Calculated properties

* sodium titanium oxide (Na₂TiO₃) in Cmc2₁: an optimally tuned hybrid (PBE-based) computed energy difference ΔEg between the smallest direct and fundamental band gaps using the optimally tuned (OT) hybrid 0.23 eV, tuned short-range exact-exchange mixing parameter 27.4 %, spread of the WF selected for tuning 1.02 Å²
* Ca₄LaSbTe₄ in I4/m: an optimally tuned hybrid (PBE-based, with a spin-orbit correction) computed energy difference ΔEg between the smallest direct and fundamental band gaps using the optimally tuned (OT) hybrid 0.26 eV
* magnesium ruthenium hydride (Mg₂RuH₆) in R3̄: an optimally tuned hybrid (PBE-based, with a spin-orbit correction) computed energy difference ΔEg between the smallest direct and fundamental band gaps using the optimally tuned (OT) hybrid 0.00 eV